DFT results

tetragonal Hf2 Si1 (I4/mcm) by r2SCAN meta-GGA => vib. free energy (50 K) 35 meV atom⁻¹, vib. free energy (100 K) 32 meV atom⁻¹, vib. free energy (200 K) 15 meV atom⁻¹, vib. free energy (298 K) -13 meV atom⁻¹, vib. free energy (600 K) -139 meV atom⁻¹, vib. free energy (1000 K) -366 meV atom⁻¹
rhombohedral Ce3 K4 Pu1 S8 (R-3m) by r²SCAN+rVV10 shifted to the HSE06 gap => static refractive index n(0) 2.04, high-frequency dielectric constant 4.17, real refractive index (589 nm) 2.11, optical birefringence (λ → ∞) 0.140, birefringence at a wavelength of 589 nm 0.178, threshold energy for direct absorption of 1 per micrometer 2.60 eV
cubic Au3 Bi4 Nd3 (I-43d) by r²SCAN+rVV10 => electron occupation of the 6p subshell per bismuth atom 3.6, normalized first moment of the occupied Bi 6p projected density of states about the VBM -2.44 eV
rhombohedral Bi3 Te4 (R-3m) by anisotropic Eliashberg theory in r²SCAN => anisotropic Migdal–Eliashberg critical temperature T<sub>c</sub> calculated with r²SCAN 5.2 K
YRh7 (Fm-3m) by r2SCAN meta-GGA => electron occupation of the 4d subshell per yttrium atom 2.3, E<sub>F</sub>-referenced center of mass of the occupied Y 4d partial DOS -3.24 eV, electron occupation of the 4d subshell per rhodium atom 8.2, E<sub>F</sub>-referenced center of mass of the occupied Rh 4d partial DOS -2.71 eV
orthorhombic Fe1 Si2 Ti1 (Pbam) by r2SCAN meta-GGA => average Bader volume of Ti 9.8 Å³, average Bader volume of Fe 11.9 Å³, average Bader volume of Si 14.8 Å³
orthorhombic O6 Ta2 Zn1 (Pbcn), Sm incorporated on the Zn sublattice, optimal growth conditions for forming the defect by r²SCAN with HSE06 band edges (remark: further charges may be stable) => formation energy with the Fermi level at midgap -0.20 eV
cubic Ba1 H6 Na1 Rh1 (F-43m) by r2SCAN meta-GGA => B/G 2.23, speed of longitudinal sound waves 3.82 km s⁻¹, sound velocity v<sub>T</sub> (shear mode) 2.02 km s⁻¹, v<sub>m</sub> 2.26 km s⁻¹, Debye temperature 286 K, minimum phonon thermal conductivity 0.79 W/(m K)
tetragonal Os2 Sn3 (P-4c2) by HSE06 hybrid DFT => volume per atom 19.1 A^3/atom
trigonal Cl2 Si1 Tb2 (P-3m1), native Si interstitial, optimal growth conditions for forming the defect by r²SCAN+rVV10 with HSE06 band edges (remark: further charges may be stable) => formation energy with the Fermi level at midgap 1.98 eV
rhombohedral Cu3 F12 Rb2 Zn1 (R-3m) by r2SCAN meta-GGA => volume per atom 14.5 A^3/atom
trigonal F6 Ge1 Zn1 (P-31c) by r2SCAN meta-GGA => effective mass of electrons 0.52 mₑ
monoclinic Ca2 P2 S6 (P2<sub>1</sub>/c) by r2SCAN meta-GGA => electron Fröhlich coupling constant 2.93, electron polaron binding energy 94 meV, conduction-band polaron mass 3.4 mₑ, average longitudinal optical (LO) phonon energy 31 meV
Sc2GeTe4 (C2/m), temperature: 300, bands: hse06, carriers: holes, doping: 19 by derived from AMSET without the carriers' screening of phonons (r²SCAN's bands fitted to HSE06's, with spin-orbit coupling), and from the phonons' Boltzmann equation (r²SCAN+rVV10) => peak p-type ZT at room temperature with the calculated lattice thermal conductivity 0.2239
Ti2Zr2O (P4/mmm) by GGA-PBEsol => reflectivity R(λ = 589 nm) 61.65 %, real refractive index (589 nm) 3.173, optical extinction coefficient at a wavelength of 589 nm 3.960, real refractive index (193 nm) 1.064, optical extinction coefficient at a wavelength of 193 nm 1.854
tetragonal Mn1 O7 Sr3 Ti1 (I4mm) by r²SCAN+U shifted to the HSE06 gap => calculated energy difference ΔE (absorption onset minus band gap) 0.35 eV, threshold energy for direct absorption of 10 per micrometer 3.08 eV, α<sub>direct</sub> at λ = 589 nm 0.012 per μm, limiting efficiency of a 0.5-micrometre-thick solar cell based on the direct absorption spectrum 13.2 %